First-principles data

At the PBE level, orthorhombic lead hafnium titanium oxide Pb2HfTiO6 in Amm2, #38 shows a volume of the unit cell of 277.2 Å³, a number of atoms in the cell of 20 and a volume per atom of 13.86 Å³.

According to PBEsol, tetragonal NbSi4C5 in I-4m2, #119 has a volume of the unit cell (Z = 2) of 222.4 Å³.

According to r2SCAN+rVV10, monoclinic C10H10AuClN2S2 in C2/c, #15 has a volume of the unit cell of 1227 Å³, a number of atoms in the cell of 104 and a volume per atom of 11.80 Å³.

At the Stillinger-Weber (force field) level, trigonal Zn2SSe in P3m1, #156 shows a volume of the unit cell of 85.70 Å³ and a number of formula units Z of 1.

According to PBEsol, tetragonal lithium neptunium oxide Li4NpO5 in I4/m, #87 has a volume of the unit cell of 194.1 Å³ and a number of formula units Z of 2.

According to HSE06, antiperovskite Co3MgC in Pm-3m (remark: doubtful: the cells may be in different spin or electronic states, so their differences needn't come from the stated change) has a volume of the unit cell (Z = 1) of 58.21 Å³.

According to r2SCAN, monoclinic intermetallic Pd10ZnCd in C2/m, #12 has a volume of the unit cell of 362.2 Å³ and a number of formula units Z of 2.

At the rVV10 level, rhombohedral Ti2GeN in R-3m, #166 shows a volume of the unit cell (hexagonal axes, Z = 3) of 161.4 Å³.

According to r2SCAN, monoclinic yttrium scandium hafnium oxide YScHfO5 in Cc, #9 has a volume of the unit cell (Z = 4) of 414.1 Å³.

According to r2SCAN+rVV10, K2Mn2VS4 in Ibam has a volume of the unit cell (36 atoms) of 806.4 Å³.

According to HSE06, tetragonal intermetallic Ru4PtGa5 in P4/mmm, #123 has a volume of the unit cell (10 atoms) of 136.5 Å³.

According to SevenNet-l3i5 (machine-learned potential), trigonal tantalum chromium nitride Ta5CrN6 in P-31m, #162 has a volume of the unit cell (12 atoms) of 127.9 Å³.

According to PET-OMat-S+D3(BJ) (machine-learned potential), orthorhombic SnSi2O6 in C222, #21 has a volume of the unit cell of 291.9 Å³, a number of atoms in the cell of 18 and a volume per atom of 16.22 Å³.

According to r2SCAN+rVV10, tetragonal intermetallic KAu3In4 in P4/mmm, #123 has a volume of the unit cell of 196.5 Å³, a number of formula units Z of 1 and a volume per atom of 24.56 Å³.

According to PET-OMat-S (machine-learned potential), monoclinic intermetallic La2Cu5PdAl in Cm, #8 has a volume of the unit cell of 323.3 Å³ and a number of formula units Z of 2.

According to r2SCAN, rhombohedral intermetallic Mo2Mn4ZnAl in R-3m, #166 has a volume of the unit cell (hexagonal axes, 24 atoms) of 347.0 Å³.